vdW-DF2 gives defect chalcopyrite HgGa₂Se₄ a heat of formation of -0.43 eV atom⁻¹.
DFT-r2SCAN predicts that AgTaO₃ [R3̄] has a heat of formation of -2.21 eV atom⁻¹.
r2SCAN+rVV10 predicts that CsRb2Br3 [Immm] has a heat of formation of -1.99 eV atom⁻¹.
DFT-r2SCAN predicts that Sc4CoRu [P4/mmm] has a heat of formation of -0.36 eV atom⁻¹.
DFT-r2SCAN predicts that Mg₂InPN₄ [Pmn2₁] has a heat of formation of -0.86 eV atom⁻¹.
DFT-r2SCAN predicts that TiMnPt₂ [Pmmm] has a heat of formation of -0.87 eV atom⁻¹.
r2SCAN+rVV10 gives CuHfSnO₅ [Cc] a heat of formation of -2.23 eV atom⁻¹.
DFT-PBEsol gives Pb₃ZnS₂Se₂ [P3m1] a heat of formation of -0.39 eV atom⁻¹.
r2SCAN+rVV10 gives InSnTe [R3̄m] a heat of formation of -0.28 eV atom⁻¹.
DFT-r2SCAN gives KCr3Ir2S8 [C2/m] a heat of formation of -0.89 eV atom⁻¹.
DFT-HSE06 gives AlIn3PAs3 [Cm] a heat of formation of -0.11 eV atom⁻¹.
r2SCAN+rVV10 predicts that Ag4SBr2 [P21/m] has a heat of formation of -0.23 eV atom⁻¹.